Calculated properties

Q: What does r2SCAN give for a (11-20) film of TiCoAl2 (about 8 Å thick (on the ordered crystal's own axes), with Ge for the outermost Al) (remark: doubtful: the run may have ended in a false, metastable or unconverged electronic or spin state)?
A: The workfunction is 3.82 eV.

Task: estimate the r2SCAN result for the (10-11) surface of LaY2Ni9 (R-3m) (ending in Ni over Y).
Answer: workfunction 3.40 eV

Task: estimate the r2SCAN result for the (100) surface of Li2BeC3 (Pmma).
Answer: workfunction 2.50 eV

Task: estimate the r2SCAN result for a (0001) slab of Sc2Fe3Al (P6_3/mmc, No. 194).
Answer: workfunction 3.38 eV

Q: What does r2SCAN give for a (110) slab of Zr2Pd3Cu (P4mm, No. 99) (Zr2Pd3Cu termination above Zr2Pd3Cu)?
A: The workfunction is 4.12 eV.

Q: What does HISS give for a (110) slab of Fe8Zn (I4/mmm, No. 139) (t_film = 11.9 Å)?
A: The workfunction is 4.24 eV.

Task: estimate the r2SCAN result for the (001) surface of NbPdSi (Pnma) (ending in Pd over Si).
Answer: workfunction 4.41 eV

Task: estimate the r2SCAN result for the (103) surface of BaNi2Ge2 (I4/mmm) (no spin).
Answer: workfunction 3.22 eV